DFT results

With r²SCAN, we obtain for the (001) surface of LaZn2Al (space group Cmcm) (ending in Zn over LaAl) a mean of the two principal surface stresses (tension positive) of 0.9 N/m.
Calculations on a (312̄) slab of bismuth magnesium sulfide (Bi₂MgS₄) (space group C2/m, #12) (S-terminated, with Bi beneath) with r²SCAN yield a mean of the two principal surface stresses (tension positive) of 0.3 N/m.
With r²SCAN, we obtain for the (10-11) surface of Pr5Sn3 (space group P63/mcm) (ending in half a plane of Pr over Sn, Pr, PrSn, Pr, Sn and 2 Pr) a mean of the two principal surface stresses (tension positive) of 0.8 N/m.
With r2SCAN+rVV10, we obtain for the (001) surface of Tl2CS3 (space group C2/c) (ending in S over Tl) a mean of the two principal surface stresses (tension positive) of 0.4 N/m.